Er1 Pd2 Si1 in Pnma / r²SCAN / bare Drude plasma energy 2.54 eV / lowest bare plasma energy over all polarisations 2.06 eV / lowest plasmon energy 15.63 eV / solar-weighted absorptance of an optically thick sample 46 % / T_lum (film thickness 10 nm) 24 % / spectral width of the indefinite-permittivity range 0.00 eV
Ir1 Ni3 Si2 in Pmc21 / r²SCAN / bare Drude plasma energy 2.91 eV / lowest bare plasma energy over all polarisations 2.08 eV / lowest plasmon energy 22.14 eV / solar-weighted absorptance of an optically thick sample 47 % / T_lum (film thickness 10 nm) 25 % / spectral width of the indefinite-permittivity range 0.00 eV
Se3 Ta1 in P21/m / r2SCAN+rVV10 / bare Drude plasma energy 4.92 eV / lowest bare plasma energy over all polarisations 1.18 eV / lowest plasmon energy 20.63 eV / solar-weighted absorptance of an optically thick sample 57 % / spectral width of the indefinite-permittivity range 0.75 eV
Hf4TiRu5 in P4/mmm / r²SCAN / bare Drude plasma energy 4.10 eV / lowest bare plasma energy over all polarisations 3.88 eV / lowest plasmon energy 12.89 eV / solar-weighted absorptance of an optically thick sample 47 % / T_lum (film thickness 10 nm) 18 % / spectral width of the indefinite-permittivity range 0.00 eV
Al6 Au3 Y2 in P-62m / r²SCAN / bare Drude plasma energy 3.91 eV / lowest bare plasma energy over all polarisations 3.39 eV / lowest plasmon energy 14.52 eV / solar-weighted absorptance of an optically thick sample 43 % / T_lum (film thickness 10 nm) 25 % / spectral width of the indefinite-permittivity range 0.00 eV
Sr2IrPd3Sb4 in P-4m2 / r²SCAN / bare Drude plasma energy 3.99 eV / lowest bare plasma energy over all polarisations 1.53 eV / lowest plasmon energy 13.57 eV / plasmonic figure of merit −ε′/ε″ at 633 nm 0.52 / solar-weighted absorptance of an optically thick sample 42 % / T_lum (film thickness 10 nm) 49 %
Co3 Ga2 V2 in R-3m / r²SCAN / bare Drude plasma energy 3.09 eV / lowest bare plasma energy over all polarisations 2.85 eV / lowest plasmon energy 15.65 eV / solar-weighted absorptance of an optically thick sample 45 % / T_lum (film thickness 10 nm) 12 % / spectral width of the indefinite-permittivity range 0.00 eV
Fe2 Ir1 Ni1 in I4/mmm / r²SCAN / bare Drude plasma energy 4.26 eV / lowest bare plasma energy over all polarisations 3.41 eV / lowest plasmon energy 23.95 eV / solar-weighted absorptance of an optically thick sample 35 % / T_lum (film thickness 10 nm) 9 % / spectral width of the indefinite-permittivity range 0.00 eV
Ag6 Ba1 Ga2 in P4/mmm / r²SCAN / bare Drude plasma energy 5.09 eV / lowest bare plasma energy over all polarisations 4.68 eV / lowest plasmon energy 7.51 eV / plasmonic figure of merit −ε′/ε″ at 633 nm 0.77 / solar-weighted absorptance of an optically thick sample 31 % / T_lum (film thickness 10 nm) 32 %
Y2Ga2Al in Immm / r²SCAN / bare Drude plasma energy 4.47 eV / lowest bare plasma energy over all polarisations 2.83 eV / lowest plasmon energy 13.84 eV / plasmonic figure of merit −ε′/ε″ at 633 nm 0.03 / solar-weighted absorptance of an optically thick sample 45 % / T_lum (film thickness 10 nm) 30 %
MgSnN in C2/m / r2SCAN+rVV10 / bare Drude plasma energy 5.00 eV / lowest bare plasma energy over all polarisations 1.75 eV / lowest plasmon energy 11.92 eV / plasmonic figure of merit −ε′/ε″ at 633 nm 0.61 / solar-weighted absorptance of an optically thick sample 42 %
Zr3NiIrPtAl3 in P-6 / r²SCAN / bare Drude plasma energy 3.27 eV / lowest bare plasma energy over all polarisations 0.93 eV / lowest plasmon energy 16.71 eV / solar-weighted absorptance of an optically thick sample 43 % / T_lum (film thickness 10 nm) 17 % / spectral width of the indefinite-permittivity range 0.50 eV
Ag2 Br9 Cs3 Sr1 in P-3m1 / r2SCAN+rVV10 / bare Drude plasma energy 0.97 eV / lowest bare plasma energy over all polarisations 0.66 eV / lowest plasmon energy 1.39 eV / transparency window width above the plasmon energy 0.00 eV / solar-weighted absorptance of an optically thick sample 77 % / T_lum (film thickness 10 nm) 93 %
B2 NiAl in Pm-3m / r²SCAN / bare Drude plasma energy 7.29 eV / lowest plasmon energy 18.15 eV / solar-weighted absorptance of an optically thick sample 37 % / T_lum (film thickness 10 nm) 43 % / average interband contribution to Im(ε) in the 800–2500 nm range 2.4
Au1 Ga2 Zn8 in C2/m / r²SCAN / bare Drude plasma energy 6.20 eV / lowest bare plasma energy over all polarisations 4.82 eV / lowest plasmon energy 12.11 eV / plasmonic figure of merit −ε′/ε″ at 633 nm 0.76 / solar-weighted absorptance of an optically thick sample 21 % / T_lum (film thickness 10 nm) 11 %
B1 Pd1 Ta1 in Cmcm / r²SCAN / bare Drude plasma energy 4.62 eV / lowest bare plasma energy over all polarisations 2.79 eV / lowest plasmon energy 19.21 eV / solar-weighted absorptance of an optically thick sample 44 % / T_lum (film thickness 10 nm) 20 % / spectral width of the indefinite-permittivity range 0.00 eV
ScIr2Ga in P4/mmm / r²SCAN / bare Drude plasma energy 3.23 eV / lowest bare plasma energy over all polarisations 2.83 eV / lowest plasmon energy 15.66 eV / solar-weighted absorptance of an optically thick sample 45 % / T_lum (film thickness 10 nm) 22 % / spectral width of the indefinite-permittivity range 0.00 eV
As1 Au7 Ba2 in P-4m2 / r²SCAN / bare Drude plasma energy 2.71 eV / lowest bare plasma energy over all polarisations 2.09 eV / plasmonic figure of merit −ε′/ε″ at 633 nm 0.16 / solar-weighted absorptance of an optically thick sample 44 % / T_lum (film thickness 10 nm) 27 % / spectral width of the indefinite-permittivity range 0.00 eV
MgSn2Bi in P21/m / r2SCAN+rVV10 / bare Drude plasma energy 5.45 eV / lowest bare plasma energy over all polarisations 3.78 eV / lowest plasmon energy 13.90 eV / plasmonic figure of merit −ε′/ε″ at 633 nm 0.70 / solar-weighted absorptance of an optically thick sample 27 % / T_lum (film thickness 10 nm) 13 %
Ir1 La2 P4 Rh3 in P-4m2 / r²SCAN / bare Drude plasma energy 3.24 eV / lowest bare plasma energy over all polarisations 2.02 eV / lowest plasmon energy 17.96 eV / solar-weighted absorptance of an optically thick sample 50 % / T_lum (film thickness 10 nm) 32 % / spectral width of the indefinite-permittivity range 0.00 eV
Pd2Au2Zn7 in C2/m / r²SCAN / bare Drude plasma energy 6.35 eV / lowest bare plasma energy over all polarisations 5.36 eV / plasmonic figure of merit −ε′/ε″ at 633 nm 1.0 / solar-weighted absorptance of an optically thick sample 26 % / T_lum (film thickness 10 nm) 27 % / spectral width of the indefinite-permittivity range 0.00 eV
Pd4 Sn1 Y3 in Pm / r²SCAN / bare Drude plasma energy 3.39 eV / lowest bare plasma energy over all polarisations 2.73 eV / lowest plasmon energy 11.26 eV / plasmonic figure of merit −ε′/ε″ at 633 nm 0.24 / solar-weighted absorptance of an optically thick sample 43 % / T_lum (film thickness 10 nm) 34 %
Ag1 Sr2 Zn3 in Imm2 / r²SCAN / bare Drude plasma energy 4.83 eV / lowest bare plasma energy over all polarisations 4.07 eV / lowest plasmon energy 10.03 eV / plasmonic figure of merit −ε′/ε″ at 633 nm 1.4 / solar-weighted absorptance of an optically thick sample 27 % / T_lum (film thickness 10 nm) 46 %
Mo3 P2 V1 in Immm / r²SCAN / bare Drude plasma energy 4.35 eV / lowest bare plasma energy over all polarisations 4.17 eV / lowest plasmon energy 22.89 eV / solar-weighted absorptance of an optically thick sample 40 % / T_lum (film thickness 10 nm) 15 % / spectral width of the indefinite-permittivity range 0.00 eV
ZnPt2O6 in P-31m / r²SCAN / bare Drude plasma energy 1.59 eV / lowest bare plasma energy over all polarisations 1.36 eV / lowest plasmon energy 1.19 eV / transparency window width above the plasmon energy 0.00 eV / solar-weighted absorptance of an optically thick sample 73 % / T_lum (film thickness 10 nm) 74 %
Cu1 Fe2 O9 Sr3 in P-3m1 / r2SCAN+U / bare Drude plasma energy 3.52 eV / lowest plasmon energy 4.64 eV / transparency window width above the plasmon energy 0.00 eV / solar-weighted absorptance of an optically thick sample 60 % / T_lum (film thickness 10 nm) 66 % / spectral width of the indefinite-permittivity range 0.00 eV
Au6 Mg2 Zn1 in P42/mnm / r²SCAN / bare Drude plasma energy 6.09 eV / lowest bare plasma energy over all polarisations 5.57 eV / plasmonic figure of merit −ε′/ε″ at 633 nm 1.9 / solar-weighted absorptance of an optically thick sample 19 % / T_lum (film thickness 10 nm) 33 % / spectral width of the indefinite-permittivity range 0.00 eV
ordered YbGe0.75Si0.25 in Pmm2 / r²SCAN / bare Drude plasma energy 2.72 eV / lowest bare plasma energy over all polarisations 2.29 eV / lowest plasmon energy 14.05 eV / solar-weighted absorptance of an optically thick sample 56 % / T_lum (film thickness 10 nm) 39 % / spectral width of the indefinite-permittivity range 0.00 eV
Al5 Cu3 La2 in Ibam / r²SCAN / bare Drude plasma energy 4.05 eV / lowest bare plasma energy over all polarisations 3.91 eV / lowest plasmon energy 13.27 eV / solar-weighted absorptance of an optically thick sample 41 % / T_lum (film thickness 10 nm) 25 % / spectral width of the indefinite-permittivity range 0.00 eV
Zr3Ni8Zn in R3m / r²SCAN / bare Drude plasma energy 2.17 eV / lowest bare plasma energy over all polarisations 1.88 eV / lowest plasmon energy 15.14 eV / plasmonic figure of merit −ε′/ε″ at 633 nm 0.28 / solar-weighted absorptance of an optically thick sample 36 % / T_lum (film thickness 10 nm) 20 %
Cr4 Mn1 Ta5 in P4/mmm / r²SCAN / bare Drude plasma energy 5.16 eV / lowest bare plasma energy over all polarisations 3.90 eV / lowest plasmon energy 22.68 eV / solar-weighted absorptance of an optically thick sample 42 % / T_lum (film thickness 10 nm) 18 % / spectral width of the indefinite-permittivity range 0.00 eV
Mo6 Ta1 V2 in P-1 / r²SCAN / bare Drude plasma energy 6.91 eV / lowest bare plasma energy over all polarisations 6.39 eV / lowest plasmon energy 11.03 eV / plasmonic figure of merit −ε′/ε″ at 633 nm 0.10 / solar-weighted absorptance of an optically thick sample 33 % / T_lum (film thickness 10 nm) 15 %